r2SCAN+U run on BiNi2BP2O10 in P21/m finished: hole band mass in a direction inclined at 6° to [100] = 7.5 m_e, hole effective mass at 6 degrees from the direction perpendicular to the ab plane = 14 m_e, hole effective mass along the b axis = 15 m_e
r2SCAN+U run on NiV2O10Se2 in P-1, triclinic finished: hole effective mass at 12° from the b axis = 1.1 m_e, effective mass of holes at an angle of 12° to [10−1] = 2.2 m_e, effective mass of holes at an angle of 17° to [101] = 6.1 m_e
r2SCAN+rVV10 run on Bi2Sr4S in I4/mmm, tetragonal finished: hole effective mass in the ab plane = 1.1 m_e, hole eff. mass (c direction) = 0.18 m_e
r2SCAN run on CsMg2Zn2P3 in P-4m2 finished: hole effective mass in the ab plane = 1.7 m_e, hole eff. mass (c direction) = 0.93 m_e
r2SCAN+rVV10 run on UBa2Tl3Te6 in C2/m, monoclinic finished: hole eff. mass (19° from bc-plane normal) = 0.95 m_e, effective mass of holes at 19° to the c-axis = 1.2 m_e, hole effective mass along the b axis = 1.3 m_e
r2SCAN run on Ga4GeS7 in Pc, monoclinic finished: hole effective mass along the b axis = 1.8 m_e, [10−1] hole mass = 2.3 m_e, hole eff. mass (25° from bc-plane normal) = 9.7 m_e
r2SCAN+U+rVV10 run on Cr2XeF10 in P-1, triclinic finished: hole band mass in a direction inclined at 14° to [100] = 34 m_e
r2SCAN+U run on Ni2UO10P2 in C2/m, monoclinic finished: hole effective mass along the b axis = 1.5 m_e, m*h,a = 4.6 m_e, out-of-plane hole effective mass (⊥ ab) = 22 m_e
r2SCAN run on Cr2GdLiO8 in I-4m2, tetragonal finished: hole effective mass in the ab plane = 4.2 m_e, hole eff. mass (c direction) = 9.4 m_e
r2SCAN run on Mo2LuCsO8 in P-3m1, trigonal finished: hole effective mass in the ab plane = 18 m_e, hole eff. mass (c direction) = 5.2 m_e
r2SCAN run on Zn2CuTl3F9 in C2/m, monoclinic finished: hole band mass in a direction inclined at 19° to [100] = 1.9 m_e, hole effective mass at 19 degrees from the direction perpendicular to the ab plane = 8.4 m_e, hole effective mass along the b axis = 8.5 m_e
r2SCAN+rVV10 run on Bi2MgCaBa in Cmc21, orthorhombic finished: hole eff. mass (c direction) = 0.11 m_e, hole effective mass along the b axis = 0.66 m_e, m*h,a = 0.73 m_e
r2SCAN run on PuPm2Sr3N6 in C2/m, monoclinic finished: effective mass of holes at an angle of 11° to [10−1] = 0.55 m_e, effective mass of holes at an angle of 12° to [101] = 1.3 m_e, hole effective mass along the b axis = 1.5 m_e
r2SCAN+rVV10 run on C18H14ClF3O2 in P21 finished: hole effective mass along the b axis = 5.7 m_e, effective mass of holes at an angle of 25° to [101] = 34 m_e
r2SCAN+rVV10 run on PaNaK2Br8 in P2/m, monoclinic finished: effective mass of holes at an angle of 6° to [10−1] = 4.9 m_e, effective mass of holes at an angle of 4° to [101] = 48 m_e
r2SCAN+rVV10 run on RbK2UTe4 in P2/m finished: hole effective mass at 8 degrees from the direction perpendicular to the ab plane = 1.1 m_e, hole effective mass along the b axis = 1.1 m_e, hole band mass in a direction inclined at 8° to [100] = 1.4 m_e
r2SCAN+rVV10 run on C9H18AgClN6S3 in R3c finished: hole eff. mass (c direction) = 0.53 m_e
r2SCAN+U+rVV10 run on V2NaRb3Cl9 in C2/m, monoclinic finished: effective mass of holes at an angle of 17° to [101] = 4.1 m_e, hole effective mass along the b axis = 27 m_e
r2SCAN run on Li2Mg3H8 in Cmce finished: hole effective mass along the b axis = 1.1 m_e, hole eff. mass (c direction) = 1.8 m_e, m*h,a = 2.6 m_e
r2SCAN+rVV10 run on NpCl2F2 in P-1, triclinic finished: effective mass of holes at an angle of 8° to [110] = 4.2 m_e, effective mass of holes at an angle of 9° to [1−10] = 6.8 m_e
r2SCAN run on SnAl5Ac3O14 in P321, trigonal finished: hole effective mass in the ab plane = 6.1 m_e, hole eff. mass (c direction) = 3.6 m_e
r2SCAN run on RhY2Na3O6 in C2/m, monoclinic finished: effective mass of holes at 9° to the c-axis = 5.5 m_e, hole eff. mass (9° from bc-plane normal) = 6.3 m_e, hole effective mass along the b axis = 9.3 m_e
r2SCAN+U run on RuRhNiO6 in P-31c, trigonal finished: hole effective mass in the ab plane = 4.8 m_e, hole eff. mass (c direction) = 9.9 m_e
r2SCAN+rVV10 run on Au2Cs2Se3 in C2/c, monoclinic finished: hole eff. mass (8° from bc-plane normal) = 0.65 m_e, effective mass of holes at 8° to the c-axis = 6.4 m_e, hole effective mass along the b axis = 29 m_e
r2SCAN+rVV10 run on UIn2KCl8 in P2/m, monoclinic finished: hole effective mass at 5 degrees from the direction perpendicular to the ab plane = 3.6 m_e, hole effective mass along the b axis = 5.8 m_e, hole band mass in a direction inclined at 5° to [100] = 18 m_e
r2SCAN+U run on TaMnCa2O6 in P21/m, monoclinic finished: hole band mass in a direction inclined at 9° to [100] = 4.0 m_e, hole effective mass along the b axis = 8.2 m_e, hole effective mass at 9 degrees from the direction perpendicular to the ab plane = 22 m_e
r2SCAN run on Cr4O2SeS in Pm, monoclinic finished: hole eff. mass (24° from bc-plane normal) = 1.6 m_e, effective mass of holes at an angle of 2° to [10−1] = 2.4 m_e, hole effective mass along the b axis = 3.8 m_e
r2SCAN+U+rVV10 run on K2Co(CO3)2·4H2O in P21/c, monoclinic finished: hole effective mass along the b axis = 8.3 m_e
r2SCAN+U run on Co3TiO8 in P63mc finished: hole effective mass in the ab plane = 18 m_e, hole eff. mass (c direction) = 19 m_e
r2SCAN run on Cs4CdZnPb2 in C2/m finished: hole effective mass along the b axis = 0.79 m_e, effective mass of holes at 7° to the c-axis = 2.1 m_e, hole eff. mass (7° from bc-plane normal) = 2.2 m_e
r2SCAN+rVV10 run on fluorophenol in P21, monoclinic finished: effective mass of holes at an angle of 9° to [101] = 4.1 m_e, hole effective mass along the b axis = 12 m_e, effective mass of holes at an angle of 18° to [10−1] = 32 m_e
r2SCAN run on PuY2CeO8 in Pmmm, orthorhombic finished: hole eff. mass (c direction) = 1.7 m_e, m*h,a = 3.5 m_e, hole effective mass along the b axis = 4.7 m_e